At the r2SCAN+rVV10 level, NaPrSnSeS2 (space group P3m1) (remark: 4f moments left out) shows a magnetic moment of 0.0 μB per atom.

According to HSE06 + spin-orbit coupling, Nb3TeI7 (space group P3m1) has a undoped Seebeck coefficient (a, 600 K) of 46 μV/K, a undoped Seebeck coefficient (a, 900 K) of -9 μV/K, a undoped Seebeck coefficient (c, 600 K) of -669 μV/K and a undoped Seebeck coefficient (c, 900 K) of -500 μV/K.